Simulation summary

When Ni2HfGa in Fm-3m is calculated with r²SCAN, the energy above the ground-state hull is 56 meV atom⁻¹, the cohesion energy is 5.18 eV per atom, the DOS(EF) is 0.68 per eV per atom, the Sommerfeld parameter γ from the bare DOS at EF is 6.44 mJ/(mol K²), the crystal density is 11.11 g/cm³ and the spin-orbit-corrected formation energy per atom is -0.556 eV per atom. When Ba2PtIn6 in P-3m1, no. 164 is calculated with r²SCAN, the energy above the ground-state hull is 92 meV atom⁻¹, the cohesion energy is 3.23 eV per atom, the DOS(EF) is 0.57 per eV per atom, the Sommerfeld parameter γ from the bare DOS at EF is 12.15 mJ/(mol K²), the crystal density is 7.51 g/cm³ and the spin-orbit-corrected formation energy per atom is -0.550 eV per atom. When Ti3VPd in Ima2 is calculated with r²SCAN, the energy above the ground-state hull is 75 meV atom⁻¹, the cohesion energy is 4.77 eV per atom, the DOS(EF) is 0.83 per eV per atom, the Sommerfeld parameter γ from the bare DOS at EF is 9.75 mJ/(mol K²) and the crystal density is 6.20 g/cm³. When Ba3Cu2 in P-3m1 is calculated with r²SCAN, the energy above the ground-state hull is 113 meV atom⁻¹, the cohesion energy is 2.70 eV per atom, the DOS(EF) is 0.69 per eV per atom, the Sommerfeld parameter γ from the bare DOS at EF is 8.15 mJ/(mol K²) and the crystal density is 4.93 g/cm³. We ran r2SCAN+rVV10 on Rh2Bi5 in C2/c, no. 15 and found that its energy above the ground-state hull is 110 meV atom⁻¹, its cohesion energy is 3.57 eV per atom, its DOS(EF) is 0.51 per eV per atom, its Sommerfeld parameter γ from the bare DOS at EF is 8.47 mJ/(mol K²), its crystal density is 12.05 g/cm³ and its spin-orbit-corrected formation energy per atom is -0.037 eV per atom. We ran r²SCAN on WRh2Pd in Pmmn, no. 59 and found that its energy above the ground-state hull is 41 meV atom⁻¹, its cohesion energy is 5.92 eV per atom, its DOS(EF) is 0.66 per eV per atom, its Sommerfeld parameter γ from the bare DOS at EF is 6.20 mJ/(mol K²), its crystal density is 14.4 g/cm³ and its spin-orbit-corrected formation energy per atom is -0.176 eV per atom. We ran r²SCAN on VW3 in Fm-3m and found that its energy above the ground-state hull is 0.0 meV atom⁻¹, its cohesion energy is 7.24 eV per atom, its DOS(EF) is 0.39 per eV per atom, its Sommerfeld parameter γ from the bare DOS at EF is 3.72 mJ/(mol K²), its crystal density is 16.44 g/cm³ and its spin-orbit-corrected formation energy per atom is -0.081 eV per atom. We ran r²SCAN on B2 RhBe and found that its energy above the ground-state hull is 0.0 meV atom⁻¹, its cohesion energy is 5.25 eV per atom, its DOS(EF) is 0.62 per eV per atom, its Sommerfeld parameter γ from the bare DOS at EF is 2.90 mJ/(mol K²) and its crystal density is 8.80 g/cm³. When it is measured, the density is 9.036 g/cm³ (X-ray density). When SrGa2Sn2 in I4/mmm, no. 139 is calculated with r²SCAN, the energy above the ground-state hull is 113 meV atom⁻¹, the cohesion energy is 3.11 eV per atom, the DOS(EF) is 0.35 per eV per atom, the Sommerfeld parameter γ from the bare DOS at EF is 4.10 mJ/(mol K²), the crystal density is 5.78 g/cm³ and the spin-orbit-corrected formation energy per atom is -0.307 eV per atom. We ran r²SCAN on HfNiZn2 in Cmcm, no. 63 and found that its energy above the ground-state hull is 64 meV atom⁻¹, its cohesion energy is 3.78 eV per atom, its DOS(EF) is 0.40 per eV per atom, its Sommerfeld parameter γ from the bare DOS at EF is 3.76 mJ/(mol K²), its crystal density is 10.2 g/cm³ and its spin-orbit-corrected formation energy per atom is -0.296 eV per atom. We ran r²SCAN on La2RuAg in Fm-3m and found that its energy above the ground-state hull is 98 meV atom⁻¹, its cohesion energy is 4.45 eV per atom, its DOS(EF) is 0.68 per eV per atom, its Sommerfeld parameter γ from the bare DOS at EF is 6.40 mJ/(mol K²) and its crystal density is 8.20 g/cm³. We ran r²SCAN on ZrVCo in Imma, no. 74 and found that its energy above the ground-state hull is 53 meV atom⁻¹, its cohesion energy is 5.19 eV per atom, its DOS(EF) is 0.85 per eV per atom, its Sommerfeld parameter γ from the bare DOS at EF is 6.03 mJ/(mol K²) and its crystal density is 7.45 g/cm³. When La2MnScS5 in Cmc21 is calculated with r²SCAN, the energy above the ground-state hull is 33 meV atom⁻¹, the cohesion energy is 5.44 eV per atom, the DOS(EF) is 0.44 per eV per atom, the Sommerfeld parameter γ from the bare DOS at EF is 9.27 mJ/(mol K²) and the crystal density is 4.57 g/cm³. When La2SeS in P4/mmm, no. 123 is calculated with r2SCAN+rVV10, the energy above the ground-state hull is 22 meV atom⁻¹, the cohesion energy is 5.91 eV per atom, the DOS(EF) is 0.60 per eV per atom, the Sommerfeld parameter γ from the bare DOS at EF is 5.68 mJ/(mol K²) and the crystal density is 6.04 g/cm³. When TbCdCr2O8 in I-4m2, no. 119 is calculated with r2SCAN+U, the energy above the ground-state hull is 27 meV atom⁻¹, the DOS(EF) is 0.08 per eV per atom, the Sommerfeld parameter γ from the bare DOS at EF is 2.2 mJ/(mol K²), the crystal density is 5.27 g/cm³ and the net non-4f magnetic moment is 1 μB per formula unit. We ran r²SCAN on SrCa2Mg in P4mm and found that its energy above the ground-state hull is 32 meV atom⁻¹, its cohesion energy is 1.94 eV per atom, its DOS(EF) is 1.05 per eV per atom, its Sommerfeld parameter γ from the bare DOS at EF is 9.88 mJ/(mol K²) and its crystal density is 1.98 g/cm³.